First-principles data

Task: estimate the r2SCAN meta-GGA result for Al₂Hf₃In₃ (P6̄2m).
Answer: ΔE_hull 90 meV atom⁻¹, energy of cohesion 4.45 eV/atom, Fermi-level density of states 0.45 per eV per atom, γ_band 8.56 mJ/(mol K²), ρ 9.47 g cm⁻³ and formation energy with SOC -0.276 eV/atom

Task: estimate the r2SCAN meta-GGA result for Ag₄Ba₂In₅ (Fmmm).
Answer: ΔE_hull 71 meV atom⁻¹, energy of cohesion 2.83 eV/atom, Fermi-level density of states 0.44 per eV per atom, γ_band 11.3 mJ/(mol K²) and ρ 7.22 g cm⁻³

Q: What does r2SCAN meta-GGA give for Ni₃Si₃Y (I4/mmm)?
A: The ΔE_hull is 3 meV atom⁻¹, the energy of cohesion is 5.34 eV/atom, the Fermi-level density of states is 0.36 per eV per atom, the γ_band is 5.95 mJ/(mol K²) and the ρ is 6.11 g cm⁻³.

Task: estimate the r2SCAN meta-GGA result for Sc2ZrGa4 (I4/mmm).
Answer: ΔE_hull 86 meV atom⁻¹, energy of cohesion 4.18 eV/atom, Fermi-level density of states 0.63 per eV per atom, γ_band 10.36 mJ/(mol K²) and ρ 5.85 g cm⁻³

Q: What does r2SCAN meta-GGA give for Yb2Ni7 (R-3m)?
A: The ΔE_hull is 0.0 meV atom⁻¹, the energy of cohesion is 4.32 eV/atom, the Fermi-level density of states is 1.67 per eV per atom, the γ_band is 35.37 mJ/(mol K²), the ρ is 10.26 g cm⁻³ and the formation energy with SOC is -0.276 eV/atom.

Q: What does r2SCAN meta-GGA give for MnFe2Ru (F-43m)?
A: The ΔE_hull is 120 meV atom⁻¹, the energy of cohesion is 4.65 eV/atom, the Fermi-level density of states is 0.71 per eV per atom, the γ_band is 6.72 mJ/(mol K²) and the ρ is 8.65 g cm⁻³.

Task: estimate the r²SCAN+rVV10 result for La4AuAsSe2 (P2/m).
Answer: ΔE_hull 71 meV atom⁻¹, energy of cohesion 5.42 eV/atom, Fermi-level density of states 0.69 per eV per atom, γ_band 13.04 mJ/(mol K²), ρ 7.06 g cm⁻³ and formation energy with SOC -1.785 eV/atom

Task: estimate the r2SCAN meta-GGA result for AlGa₂Pd₂ (P3̄m1).
Answer: ΔE_hull 11 meV atom⁻¹, energy of cohesion 4.13 eV/atom, Fermi-level density of states 0.23 per eV per atom, γ_band 2.75 mJ/(mol K²) and ρ 7.86 g cm⁻³

Task: estimate the r2SCAN meta-GGA result for ScNiC2 (Amm2).
Answer: ΔE_hull 0.0 meV atom⁻¹, energy of cohesion 6.37 eV/atom, Fermi-level density of states 0.29 per eV per atom, γ_band 2.72 mJ/(mol K²) and ρ 5.01 g cm⁻³

Q: What does r2SCAN meta-GGA give for CeHNiSn (Pnma)?
A: The ΔE_hull is 2 meV atom⁻¹, the energy of cohesion is 4.17 eV/atom, the Fermi-level density of states is 0.53 per eV per atom, the γ_band is 5.00 mJ/(mol K²), the ρ is 7.86 g cm⁻³ and the formation energy with SOC is -0.617 eV/atom.

Q: What does r2SCAN meta-GGA give for Ba2Pt9Ga16 (Immm)?
A: The ΔE_hull is 5 meV atom⁻¹, the energy of cohesion is 4.44 eV/atom, the Fermi-level density of states is 0.36 per eV per atom, the γ_band is 22.7 mJ/(mol K²), the ρ is 10.83 g cm⁻³ and the formation energy with SOC is -0.697 eV/atom.

Task: estimate the r2SCAN meta-GGA result for MnN₆Ti₅ (C2/m).
Answer: ΔE_hull 23 meV atom⁻¹, energy of cohesion 6.31 eV/atom, Fermi-level density of states 0.39 per eV per atom, γ_band 11.0 mJ/(mol K²) and ρ 5.47 g cm⁻³

Task: estimate the r2SCAN meta-GGA result for Ca₄Ga₂Sn₅ (P2/m).
Answer: ΔE_hull 125 meV atom⁻¹, energy of cohesion 3.24 eV/atom, Fermi-level density of states 0.39 per eV per atom, γ_band 10.2 mJ/(mol K²), ρ 5.25 g cm⁻³ and formation energy with SOC -0.486 eV/atom

Q: What does r²SCAN+rVV10 give for La₅Se₈Y₃ (R3̄m)?
A: The ΔE_hull is 8 meV atom⁻¹, the energy of cohesion is 5.67 eV/atom, the Fermi-level density of states is 0.53 per eV per atom, the γ_band is 20.0 mJ/(mol K²) and the ρ is 6.27 g cm⁻³.

Q: What does r²SCAN+rVV10 give for Au₂Ba₈Rh (C2/m)?
A: The ΔE_hull is 28 meV atom⁻¹, the energy of cohesion is 3.18 eV/atom, the Fermi-level density of states is 0.86 per eV per atom, the γ_band is 22.3 mJ/(mol K²), the ρ is 4.79 g cm⁻³ and the formation energy with SOC is -0.340 eV/atom.

Task: estimate the r2SCAN meta-GGA result for In₃Pt₂Sr (Cmcm).
Answer: ΔE_hull 105 meV atom⁻¹, energy of cohesion 4.06 eV/atom, Fermi-level density of states 0.36 per eV per atom, γ_band 5.10 mJ/(mol K²), ρ 10.07 g cm⁻³ and formation energy with SOC -0.645 eV/atom